1. Cs2BiNb5O15 (P4bm): HSE06 theoretical band gap 4.57 eV
2. CaBe2As2 (P-3m1): PET-OMAD-S (machine-learned potential) shear modulus (Hill average) 47.44 GPa, Young's modulus (Hill average) 116.7 GPa, elastic constant C11 152.7 GPa, elastic constant C12 30.18 GPa, elastic constant C13 34.68 GPa, elastic constant C33 142.4 GPa
3. potarite (PdHg) (P4/mmm): a learned potential, harmonic, on a structure that the potential relaxed and DFT didn't lowest optical phonon at Γ (negative if imaginary) by a learned potential 135 cm⁻¹, highest phonon at Γ without the LO shift by a learned potential 172 cm⁻¹, lowest phonon among the waves that double the cell (negative if imaginary) by a learned potential 46 cm⁻¹, most imaginary phonon (negative, or 0 if there is none) by a learned potential 0 cm⁻¹, top of the phonon spectrum by a learned potential 178 cm⁻¹, mean phonon frequency by a learned potential 110 cm⁻¹
4. NaRaP (P6₃/mmc): r2SCAN+rVV10 net magnetic moment 0.00 μB per atom
5. InTe (P6₃/mmc), gap: HSE06, wavelength: 589, thickness: 500: r2SCAN with spin-orbit coupling, by independent particles and with the shift to HSE06's gap, at long wavelengths long-wave refractive index by independent particles with spin-orbit coupling 3.05, long-wave birefringence by independent particles with spin-orbit coupling 0.133
6. HfFeH₆ (F4̄3m): r²SCAN net magnetic moment 0.00 μB per atom
7. PbSn (Pmma), (110) surface, 11.8 Å film: PBE density of states within about 0.2 eV of the Fermi level 0.565 states/eV per atom
8. hcp Ag (P6₃/mmc), at 4.5 GPa: LDA lowest optical phonon at the zone centre (negative if imaginary) 69.49 cm⁻¹
9. ZnSnN2 (R3m), Ag substituting for Zn, 1 in 7: LDA (remark: doubtful: the moment doesn't fit the electron count, so bands are partly filled on this k-mesh) net spin moment of the cell 0.632 μB, largest spin moment on one atom 0.127 μB
10. LaYCu₂Te₄ (C2/m): PBEsol density 6.60 g/cm³, states at Fermi level 0.12 per eV per atom
11. K2TeS2 (Imm2): r2SCAN, for one domain at 0 K size of the longitudinal piezoelectric coefficient d along c 78.9 pC/N
12. MnCrO₂(OH)₂ (Cc): r2SCAN+U density 4.44 g/cm³, energy above competing phases 18 meV/atom